First-principles data

r²SCAN+rVV10 predicts that trigonal Bi1 Br6 In1 Mg1 (space group P-31c, #163) has a splitting of the top two valence bands of 0.24 eV.

r²SCAN predicts that 6H-ZnSe (space group P6_3mc, #186) has a splitting of the top two valence bands of 0.00 eV.